1. hexagonal silver nickel gold oxide AgNi2AuO4 (P-6m2, no. 187): r²SCAN+U abs(m_spin) on Ni (SOC) 1.34 μB, abs(m_spin) on Au (SOC) 0.15 μB, total spin mag. moment incl. SO coupling 2.12 μB per formula unit
2. tetragonal MoCrPt6 intermetallic (P4/mmm, no. 123): r²SCAN abs(m_spin) on Mo (SOC) 0.82 μB, abs(m_spin) on Cr (SOC) 3.40 μB, total spin mag. moment incl. SO coupling 4.61 μB per formula unit
3. monoclinic Cm2(CN2)3 (C2/m, no. 12): r²SCAN Cm-site μ_spin magnitude (incl. SO coupling) 6.28 μB
4. orthorhombic Ba2YBi2 intermetallic (Ibam, no. 72): r²SCAN+rVV10 abs(m_spin) on Y (SOC) 0.34 μB